HSE06 run on ilmenite NaBiO3 (R-3, No. 148) finished: total spin moment = 0.00 μB per formula unit
r²SCAN+rVV10 run on ZrCuSiAs (P4/nmm, No. 129) finished: total magnetic moment per formula unit = 0.00 μB
WC run on BaRhTeO6 (P312, No. 149) (remark: other calculations of this phase find no net moment) finished: total magnetic moment per formula unit = 1.00 μB
HSE06 run on SrZn2O3 (Immm, No. 71) finished: magnetic moment per formula unit = 0.00 μB
r²SCAN run on Nb5VGa2 (P-4m2, No. 115) (remark: the magnetic order is undecided) finished: net magnetic moment per formula unit = 0.00 μB
r²SCAN+rVV10 run on CsHS (I4/m) finished: total spin moment = 0.00 μB/formula unit
HSE06 run on Rb2BiTaO6 (Fm-3m, No. 225) finished: total magnetic moment = 0.00 μB per formula unit
r²SCAN run on RbScHBP2O9 (P-1, No. 2) finished: net magnetic moment per formula unit = 0.00 μB